First-principles data

Au4GaSn (R3); PET-OMat-S (machine-learned potential); conventional cell volume (hexagonal axes): 358.2 Å³; number of formula units Z: 3
trigonal YGa4AlN6 (P3m1); DFT (PBEsol); conventional cell volume (Z = 1): 146.3 Å³
rhombohedral Rb3Zr4Se8 (R3m); r²SCAN+rVV10; conventional cell volume (hexagonal axes): 1254 Å³; number of formula units Z: 3
orthorhombic Mo2Ru3Al2Rh (Amm2); HSE06 hybrid DFT; conventional cell volume: 224.1 Å³; number of formula units Z: 2; volume per atom: 14.00 Å³
tetragonal yttrium orthotantalate (I41/amd); r2SCAN meta-GGA; conventional cell volume: 350.6 Å³; number of formula units Z: 4; volume per atom: 14.61 Å³
Ba3Sn2RuO9 (P4/mmm); r2SCAN meta-GGA; conventional cell volume: 206.0 Å³; number of formula units Z: 1
trigonal zirconium(IV) selenide (P-3m1); rev-vdW-DF2; conventional cell volume (3 atoms): 75.42 Å³; volume per atom: 25.14 Å³
monoclinic RbAsH4 (C2); r2SCAN meta-GGA; conventional cell volume: 212.0 Å³; number of formula units Z: 2
triclinic Ba3SrCu2Se4 (P-1); r2SCAN meta-GGA; conventional cell volume: 2439 Å³; number of formula units Z: 8; volume per atom: 30.49 Å³
monoclinic SnCSiO6 (P2); SevenNet-l3i5 (machine-learned potential); conventional cell volume (9 atoms): 122.1 Å³
In5Ga2NAs6 (R3m); PET-OMAD-S (machine-learned potential); conventional cell volume (hexagonal axes, 42 atoms): 1039 Å³
orthorhombic potassium cuprate(III) (Cmcm); HSE06 hybrid DFT; conventional cell volume (Z = 4): 281.2 Å³; volume per atom: 17.57 Å³